r2SCAN+U predicts that Mn2Sn(PO4)3 [R-3c] has a magnetisation of 0.47 T and a spin polarisation at Fermi level of 100 %.

r2SCAN meta-GGA predicts that ScNi<sub>8</sub>In<sub>3</sub> [P3m1] has a magnetisation of 0.12 T and a spin polarisation at Fermi level of -36 %.

r2SCAN meta-GGA predicts that V<sub>6</sub>CrMn [Amm2] has a magnetisation of 0.19 T and a spin polarisation at Fermi level of -9 %.

r2SCAN+U gives cochromite (CoCr<sub>2</sub>O<sub>4</sub>) a magnetisation of 0.48 T. When it is measured, the saturation moment per atom is 0.0257 μB (spinel, 4 K).